Computed values

Task: estimate the r2SCAN+rVV10 result for Ba3Tl4O5 (space group R-3m).
Answer: ΔE_f -1.76 eV per atom

Task: estimate the r2SCAN+rVV10 result for UPdBa2O6 (space group C2/m).
Answer: K_0 98 GPa

Q: What does r2SCAN+rVV10 give for In2BaTe4 (space group Cccm)?
A: The mass density is 5.51 g/cm3, the energy above the convex hull of competing phases is -57 meV/atom and the E_coh per atom is 3.46 eV per atom.

Q: What does DFT-r2SCAN give for CuTiAs (space group Pnma)?
A: The mean atomic volume is 14.4 Å^3/atom.

Q: What does DFT-r2SCAN give for PbO (space group P213)?
A: The magnetization M is 0.00 μB per atom.

Task: estimate the GFN1-xTB (tight binding) result for rock-salt PbTe (space group Fm-3m).
Answer: polycrystalline longitudinal elastic wave velocity v_l 4.198 km s⁻¹, polycrystalline shear wave velocity 2.320 km s⁻¹ and Debye temperature (elastic) 247.2 K
Experiment gives it a longitudinal speed of sound of 2910 m/s (rock-salt, ultrasonic), a transverse speed of sound of 1600 m/s (NaCl type) and a Debye temperature of 125 K (cubic, single crystal).

Task: estimate the anisotropic Eliashberg theory in PBEsol result for Nb2MoB2 (space group P4/mbm).
Answer: anisotropic Eliashberg T_c 0.0 K

Task: estimate the DFT-r2SCAN result for Pb2ZrHf3C2 (space group P3m1).
Answer: width of the photon-energy range with indefinite permittivity 0.00 eV, C* 1, lightness in CIE L*a*b* colour space 76, a* -1, CIE b* 0.00 and minimum plasma frequency over polarization directions 2.48 eV

Task: estimate the DFT-PBEsol result for ordered Sc0.5Al0.5N (space group P-4m2).
Answer: mass density 3.382 g/cm3, average nearest-neighbor distance 1.966 Å, cell length a 3.251 Å, unit cell dimension c 4.644 Å and Sc-site bond length averaged over the 4 nearest neighbours 2.067 Å

Q: What does rev-vdW-DF2 give for MgC2 (space group P42/mnm)?
A: The ΔE_f is 0.35 eV per atom.
In the lab, it shows a formation enthalpy of 21 kcal/mol, or 0.304 eV/atom (298 K).

Task: estimate the r2SCAN+rVV10 result for PbB2F8 (space group P-4).
Answer: mass density 4.52 g/cm3 and E_coh per atom 5.03 eV per atom

Task: estimate the r2SCAN+rVV10 result for PtBaCl6 (space group P-1) (spin-paired calculation).
Answer: ΔE_f -1.54 eV per atom
When PtBaCl6 (phase not stated) is measured, the formation enthalpy is -1181 kJ/mol, or -1.53 eV/atom (298 K).

Q: What does DFT-r2SCAN give for Cr2KO2N (space group R-3m)?
A: The ΔE_f is -1.67 eV per atom.

Task: estimate the DFT-r2SCAN result for Ga9Au (space group R32).
Answer: calculated energy gap 0.00 eV

Q: What does PET-MAD-S 1.6+D3(BJ) (machine-learned potential) give for a two-dimensional (2D) nanosheet of InS (space group P63/mmc) (number of layers: 4)?
A: The cleaving energy is 0.32 J/m².

Q: What does AM05 give for Bi2Mg2Ba (space group P-3m1)?
A: The second-order elastic constant C33 is 61.11 GPa, the second-order elastic constant C44 is 25.24 GPa, the polycrystalline Poisson's ratio ν (Hill average) is 0.239, the polycrystalline longitudinal elastic wave velocity v_l is 3.322 km s⁻¹, the polycrystalline shear wave velocity is 1.945 km s⁻¹ and the Debye temperature (elastic) is 198.6 K.

Task: estimate the HSE06+D3 result for YOF (space group R-3m) (spin-paired calculation).
Answer: calculated energy gap 6.69 eV

Q: What does r2SCAN+rVV10 give for KAgI2 (space group Pnma)?
A: The ΔE_f is -0.96 eV per atom.

Task: estimate the HSE06+D3 result for LuBrF2 (space group Cmcm).
Answer: calculated smallest direct gap 6.09 eV, mass density 5.92 g/cm3 and energy above the convex hull of competing phases 20 meV/atom

Q: What does r2SCAN+rVV10 give for LiMnP (space group P4222)?
A: The ΔE_f is -0.73 eV per atom.

Task: estimate the DFT-r2SCAN result for Hg4Ca3Po (space group P-3m1).
Answer: ΔE_f -0.76 eV per atom

Task: estimate the DFT-r2SCAN result for K2InAlF8 (space group P1) (remark: without LO-TO splitting).
Answer: highest Γ-point phonon frequency 664 cm-1

Q: What does r2SCAN+U give for V3O5 (space group P-1)?
A: The mass density is 4.69 g/cm3.
As measured, V3O5 (P2/c) has a density of 4.73 g/cm³.

Task: estimate the DFT-PBE result for tetragonal GeO2 (-1.2% equibiaxial strain in (001)).
Answer: wavenumber of the lowest-lying optical phonon at the Brillouin zone centre (negative if imaginary) 164.4 cm-1

Task: estimate the DFT-r2SCAN result for AlB2-type HfB2 (space group P6/mmm).
Answer: wavenumber of the lowest-lying optical phonon at the Brillouin zone centre (negative if imaginary) 446.5 cm-1, ρ_ph(300 K) in the ab plane 4.704 uOhm cm, phonon contribution to the c-axis resistivity at 300 K 5.688 uOhm cm, EPC constant λ 0.135 and electron mean free path at 300 K 45.95 nm
Measurements on it find a resistivity of 10 μΩ cm and a resistivity of 8.8 μΩ cm (hexagonal, 298 K).

Task: estimate the DFT-PBEsol result for AuPt (space group P4/mmm).
Answer: ρ_ph(300 K) in the ab plane 5.333 uOhm cm, phonon contribution to the c-axis resistivity at 300 K 5.525 uOhm cm, EPC constant λ 0.255 and electron mean free path at 300 K 17.28 nm
In experiments on Au0.5Pt0.5 (alloy), the resistivity is 43.5 μΩ cm (quenched single-phase solid solution, approximate maximum near 50% Au).

Q: What does DFT (LDA) give for Cd substituting for Sc in ScGaZnO4 (space group R3m) (1 in 4)?
A: The total magnetization of the cell is 1 Bohr magnetons and the maximum atom-resolved spin moment is 0.142 Bohr magnetons.

Q: What does DFT-r2SCAN give for WTiCN (space group P3m1)?
A: The magnetization M is 0.24 μB per atom.

Task: estimate the DFT-r2SCAN result for La2O2(C4O4) (space group C2/m).
Answer: mean atomic volume 13.4 Å^3/atom

Task: estimate the r2SCAN, averaged at 300 K result for α-TeO2 (space group P41212).
Answer: ⟨m_h*⟩ 2.39 m0

Task: estimate the DFT-PBEsol result for PdLi3H4 (space group P-3m1).
Answer: mass density 3.31 g/cm3 and D(E_F) 0.05 per eV per atom

Q: What does PBE+SOC give for β-Sn (+1.5% equibiaxial strain in (001))?
A: The mean density of states in a window of roughly ±0.2 eV centred on E_F is 0.514 states/eV per atom and the Fermi velocity averaged over the Fermi surface is 12.07 10⁵ m/s.